CHGNet 0.3.0+D3(BJ) (machine-learned potential) run on Bi1 O4 Rb2 Sb1 in #5, under uniaxial strain of +3% in the [100] direction finished: energy relative to the unstrained structure = 1.381 meV per atom, tension-positive uniaxial stress = 0.682 GPa
PET-OMat-S (machine-learned potential) run on Bi1 In1 Sb2 Te6 in #44, +3.6% shear, axes [001] and [010] finished: energy relative to the unstrained structure = -0.047 meV per atom, shear stress τ = 0.051 GPa
CHGNet 0.3.0 (machine-learned potential) run on CrB-type yttrium monosilicide, uniaxial strain ∥ [010]: -4.5%, transverse dimensions constant finished: energy relative to the unstrained structure = 17.41 meV per atom, tension-positive uniaxial stress = -6.360 GPa
PET-OMat-S (machine-learned potential) run on MnB4 (manganese tetraboride) in #58, under uniaxial strain of +0.75% in the [100] direction finished: energy relative to the unstrained structure = 0.528 meV per atom, tension-positive uniaxial stress = 3.215 GPa
r2SCAN+SOC run on YbHgSn in P63mc, +1% biaxial strain in the (0001) plane finished: energy relative to the unstrained structure = 2.334 meV per atom, mean in-plane normal stress in the tension-positive convention = 1.279 GPa
PET-OMAD-S (machine-learned potential) run on BaCu4As2 in Cmmm, +2.4% biaxial strain in the (100) plane, other dimensions held finished: energy relative to the unstrained structure = 9.457 meV per atom, mean in-plane normal stress in the tension-positive convention = 3.312 GPa
SevenNet-0 (machine-learned potential) run on Al1 Fe2 Hf1 in #225, under uniaxial strain of +2% in the [110] direction finished: energy relative to the unstrained structure = 2.691 meV per atom, tension-positive uniaxial stress = 3.053 GPa
r2SCAN run on Cd1 Te2 Zn1 in #160, +4.5% shear, axes [1-100] and [0001] finished: energy relative to the unstrained structure = 3.076 meV per atom, shear stress τ = 0.696 GPa
PBEsol+D3(BJ) run on Cd1 Hg3 Mg1 S5 in #160, (10-10) in-plane biaxial strain of -4.5% finished: energy relative to the unstrained structure = 20.58 meV per atom, mean in-plane normal stress in the tension-positive convention = -2.956 GPa
mBEEF run on Cd1 Se4 Sn1 Zn1 in #82, (001) in-plane biaxial strain of -1% finished: energy relative to the unstrained structure = 1.150 meV per atom, mean in-plane normal stress in the tension-positive convention = -0.545 GPa
MACE-MPA-0 (machine-learned potential) run on In3 Sc1 Zr2 in #65, (010) in-plane biaxial strain of -3.6% finished: energy relative to the unstrained structure = 25.26 meV per atom, mean in-plane normal stress in the tension-positive convention = -5.356 GPa
GAM run on Ba1 Ca1 Ni1 in #11, under uniaxial strain of -2% in the [100] direction finished: energy relative to the unstrained structure = 1.106 meV per atom, tension-positive uniaxial stress = -0.416 GPa
BEEF-vdW run on Zr2Te3SeCl4 in Cm, +4.5% shear strain between [100] and [010] finished: energy relative to the unstrained structure = 4.112 meV per atom, shear stress τ = 0.958 GPa
PBEsol run on Br1 Cl2 Cs3 in #187, under uniaxial strain of +1.6% in the [0001] direction finished: energy relative to the unstrained structure = 0.672 meV per atom, tension-positive uniaxial stress = 0.340 GPa
PBEsol run on 3R-copper indium oxide, uniaxial strain ∥ [0001]: +1%, transverse dimensions constant finished: energy relative to the unstrained structure = 0.958 meV per atom, tension-positive uniaxial stress = 3.366 GPa
PET-OMat-S (machine-learned potential) run on Fe3 Si2 in #166, (0001) in-plane biaxial strain of -1.5% finished: energy relative to the unstrained structure = 7.989 meV per atom, mean in-plane normal stress in the tension-positive convention = -7.072 GPa
PBEsol run on Ag1 Cu1 Ge1 S3 in #8, (001) in-plane biaxial strain of -2.25% finished: energy relative to the unstrained structure = 5.573 meV per atom, mean in-plane normal stress in the tension-positive convention = -1.964 GPa
optB88-vdW run on zincblende magnesium telluride, biaxially strained by +1.6% in the (001) plane, cell otherwise fixed finished: energy relative to the unstrained structure = 3.986 meV per atom, mean in-plane normal stress in the tension-positive convention = 1.107 GPa
PBEsol run on hexagonal-diamond Ge in P63/mmc, +1.5% uniaxial strain along [1-100] finished: energy relative to the unstrained structure = 2.027 meV per atom, tension-positive uniaxial stress = 1.887 GPa
PET-MAD-S 1.6 (machine-learned potential) run on Ba2 O6 Sn1 Ti1 in #225, uniaxial strain ∥ [110]: -4.5%, transverse dimensions constant finished: energy relative to the unstrained structure = 28.88 meV per atom, tension-positive uniaxial stress = -16.17 GPa
PET-OMat-S (machine-learned potential) run on Al2 In3 P1 Sb4 in #160, (0001) in-plane biaxial strain of +2% finished: energy relative to the unstrained structure = 7.093 meV per atom, mean in-plane normal stress in the tension-positive convention = 1.742 GPa
r2SCAN run on pyrochlore indium pyrosilicate, +5.4% shear, axes [001] and [110] finished: energy relative to the unstrained structure = 7.782 meV per atom, shear stress τ = 4.854 GPa
HSE06+D3(BJ) run on Bi2 S3 Sb2 Te3 in #166, +2.25% shear, axes [1-100] and [0001] finished: energy relative to the unstrained structure = 1.498 meV per atom, shear stress τ = 0.792 GPa
MACE-MPA-0+D3(BJ) (machine-learned potential) run on LuVPO in Pmma, +2% biaxial strain in the (100) plane, other dimensions held finished: energy relative to the unstrained structure = 12.02 meV per atom, mean in-plane normal stress in the tension-positive convention = 5.486 GPa